Simulation summary

At the MACE-MPA-0 (machine-learned potential) level, Fe₂CoNi in P4/mmm, No. 123 shows a volume of the conventional unit cell (4 atoms) of 46.88 Å³.
According to DFT-LDA, Sb in Pm-3m has a volume of the conventional unit cell of 28.03 Å³, a number of atoms in the cell of 1 and a volume per atom of 28.03 Å³.
At the optB88-vdW level, CuSnBi in F4̄3m, No. 216 shows a volume of the conventional unit cell (Z = 4) of 300.9 Å³.
According to r2SCAN+rVV10, CsGaSe₂-mC16 has a volume of the conventional unit cell of 532.2 Å³ and a number of atoms in the cell of 16.
At the r2SCAN+U level, BaPuCl5 in C2/c shows a volume of the conventional unit cell of 1063 Å³, a number of atoms in the cell of 28 and a volume per atom of 37.98 Å³.
According to CHGNet 0.3.0 (machine-learned potential), fcc vanadium dihydride has a volume of the conventional unit cell (Z = 4) of 73.76 Å³.
At the r²SCAN level, CuAu-I GaAlAs₂ shows a volume of the conventional unit cell of 91.28 Å³ and a number of formula units Z of 1.
At the vdW-DF3-opt1 level, Pb2SeTe in Pmn21 shows a volume of the conventional unit cell of 252.1 Å³, a number of formula units Z of 2 and a volume per atom of 31.52 Å³.
According to HSE06+D3, HfPt₃Se₈ in C2/m, No. 12 has a volume of the conventional unit cell of 557.0 Å³, a number of formula units Z of 2 and a volume per atom of 23.21 Å³.
At the PET-MAD-S 1.6+D3(BJ) (machine-learned potential) level, MgCd₇S₄Te₂Se₂ in Pm, No. 6 shows a volume of the conventional unit cell of 442.6 Å³ and a number of atoms in the cell of 16.
At the r²SCAN level, InAlB₂N₄ in Pm, No. 6 shows a volume of the conventional unit cell of 82.05 Å³ and a number of formula units Z of 1.
According to r²SCAN, Sc₇N in R3̄m, No. 166 has a volume of the conventional unit cell (hexagonal axes, 48 atoms) of 1029 Å³.
According to optB86b-vdW, B1 yttrium arsenide has a volume of the conventional unit cell (Z = 4) of 193.9 Å³.
At the r2SCAN+U level, Mg₂CoV₂O₈ in Cmce, No. 64 shows a volume of the conventional unit cell of 572.5 Å³, a number of formula units Z of 4 and a volume per atom of 11.01 Å³.
At the MACE-MPA-0 (machine-learned potential) level, Al5NAs2Sb2 in R3m shows a volume of the conventional unit cell (hexagonal axes, Z = 3) of 691.1 Å³.
According to r²SCAN, Cu3Ni4GeV16O48 in C2 has a volume of the conventional unit cell of 1868 Å³ and a number of formula units Z of 2.
At the DFT-LDA level, CsRb₄I₂Cl₃ in Immm, No. 71 shows a volume of the conventional unit cell (20 atoms) of 778.7 Å³.
According to PBE+U, Ca3CrMnO6 in R-3c has a volume of the conventional unit cell (hexagonal axes) of 801.9 Å³, a number of atoms in the cell of 66 and a volume per atom of 12.15 Å³.
At the PET-OMat-S (machine-learned potential) level, LuGa3Te4 in I422 shows a volume of the conventional unit cell of 422.1 Å³ and a number of atoms in the cell of 16.
At the rMS-RPBEl level, CaS2 in I4/mcm shows a volume of the conventional unit cell (Z = 4) of 263.8 Å³.
According to r2SCAN+rVV10, LiCdIn₂Br₅ in Cmc2₁, No. 36 has a volume of the conventional unit cell of 1050 Å³, a number of atoms in the cell of 36 and a volume per atom of 29.18 Å³.
According to PBE+D3(BJ), InGa₃Te₄ in P3m1, No. 156 has a volume of the conventional unit cell (16 atoms) of 495.8 Å³.
At the SevenNet-0 (machine-learned potential) level, anatase-type ZrO2 in I41/amd shows a volume of the conventional unit cell of 179.0 Å³ and a number of atoms in the cell of 12.
At the GGA-PBEsol level, LiAgPbSnS₂Se₂ in P1, No. 1 shows a volume of the conventional unit cell of 193.5 Å³, a number of atoms in the cell of 8 and a volume per atom of 24.19 Å³.
According to MS0, Nb₂Mn in I4/mcm, No. 140 has a volume of the conventional unit cell (Z = 4) of 191.0 Å³.
According to r2SCAN+rVV10, KTlBa₂I₆ in R3, No. 146 has a volume of the conventional unit cell (hexagonal axes, Z = 3) of 1518 Å³ and a volume per atom of 50.61 Å³.
At the r2SCAN+rVV10 level, C3H6K2N10O4 in P-1 shows a volume of the conventional unit cell of 542.5 Å³ and a number of formula units Z of 2.
At the r²SCAN level, PbSn₂ZnS₄ in P2/m, No. 10 shows a volume of the conventional unit cell of 184.3 Å³ and a number of atoms in the cell of 8.
According to r2SCAN0, MgCoMn₃O₈ in P6₃mc, No. 186 (remark: not the ground state) has a volume of the conventional unit cell of 259.6 Å³ and a number of formula units Z of 2.
According to GGA-PBEsol, RbCrTe2 in R3m has a volume of the conventional unit cell (hexagonal axes, 12 atoms) of 355.2 Å³.
At the rev-vdW-DF2 level, TiPd4Te6Se4 in P3m1 shows a volume of the conventional unit cell of 349.8 Å³, a number of formula units Z of 1 and a volume per atom of 23.32 Å³.
At the GGA-PBEsol level, Ge₃SiC in Cm, No. 8 shows a volume of the conventional unit cell of 345.7 Å³, a number of formula units Z of 4 and a volume per atom of 17.29 Å³.